Within r²SCAN, amorphous Ni₅₅Ir₁₈Ta₉P₁₈ (remark: a learned potential made the glass; this method failed its lab check) is found to have a total thermal conductivity κ_tot at 600 K of 9.44 W m⁻¹ K⁻¹.

amorphous W80Ni20 was studied in r²SCAN (remark: a learned potential made the glass; some cells are partly ordered; this method failed its lab check), where its total thermal conductivity κ_tot at 100 K equals 2.27 W m⁻¹ K⁻¹, its total thermal conductivity κ_tot at 150 K equals 3.21 W m⁻¹ K⁻¹, its total thermal conductivity κ_tot at 200 K equals 4.11 W m⁻¹ K⁻¹, its total thermal conductivity κ_tot at 250 K equals 5.00 W m⁻¹ K⁻¹, its total thermal conductivity κ_tot at 400 K equals 7.68 W m⁻¹ K⁻¹ and its total thermal conductivity κ_tot at 500 K equals 9.51 W m⁻¹ K⁻¹.

Within r²SCAN, amorphous Zr₆₇W₂₈Al₅ (remark: a learned potential made the glass; some cells are partly ordered; this method failed its lab check) is found to have a total thermal conductivity κ_tot at 100 K of 2.08 W m⁻¹ K⁻¹, a total thermal conductivity κ_tot at 150 K of 2.97 W m⁻¹ K⁻¹, a total thermal conductivity κ_tot at 200 K of 3.84 W m⁻¹ K⁻¹, a total thermal conductivity κ_tot at 250 K of 4.71 W m⁻¹ K⁻¹, a total thermal conductivity κ_tot at 400 K of 7.30 W m⁻¹ K⁻¹ and a total thermal conductivity κ_tot at 500 K of 9.04 W m⁻¹ K⁻¹.

Within r²SCAN, amorphous Ni₅₅Hf₂₅Zr₂₀ (remark: a learned potential made the glass; this method failed its lab check) is found to have a total thermal conductivity κ_tot at 100 K of 1.79 W m⁻¹ K⁻¹, a total thermal conductivity κ_tot at 150 K of 2.53 W m⁻¹ K⁻¹, a total thermal conductivity κ_tot at 200 K of 3.23 W m⁻¹ K⁻¹, a total thermal conductivity κ_tot at 250 K of 3.93 W m⁻¹ K⁻¹, a total thermal conductivity κ_tot at 400 K of 6.04 W m⁻¹ K⁻¹ and a total thermal conductivity κ_tot at 500 K of 7.47 W m⁻¹ K⁻¹.